{"formula": "Sr4MgRh", "sg": "C2/c", "xc": "r2SCAN meta-GGA", "field gradient Vzz (Mg) [×10²¹ V/m²]": -0.50, "field gradient's asymmetry (Mg)": 0.26, "quadrupole coupling size (Mg) [MHz]": 2.43, "highest NQR line (Mg) [MHz]": 0.719, "field gradient Vzz (Rh) [×10²¹ V/m²]": -7.99, "field gradient's asymmetry (Rh)": 0.56}
{"formula": "CaFe3O5", "sg": "Cmcm", "xc": "r2SCAN+U", "field gradient Vzz (Ca) [×10²¹ V/m²]": 2.64, "field gradient's asymmetry (Ca)": 0.14, "quadrupole coupling size (Ca) [MHz]": 2.60, "highest NQR line (Ca) [MHz]": 0.556}
{"formula": "τ-MnAl", "sg": "P4/mmm", "xc": "r2SCAN meta-GGA", "field gradient Vzz (Mn) [×10²¹ V/m²]": 5.14, "field gradient's asymmetry (Mn)": 0.00, "quadrupole coupling size (Mn) [MHz]": 41.0, "highest NQR line (Mn) [MHz]": 12.3, "field gradient Vzz (Al) [×10²¹ V/m²]": -0.79, "field gradient's asymmetry (Al)": 0.00}
{"formula": "SrCo3O(PO4)3", "sg": "P21/m", "xc": "r2SCAN+U", "field gradient Vzz (Sr) [×10²¹ V/m²]": -4.28, "field gradient's asymmetry (Sr)": 0.62, "quadrupole coupling size (Sr) [MHz]": 31.6, "highest NQR line (Sr) [MHz]": 5.09}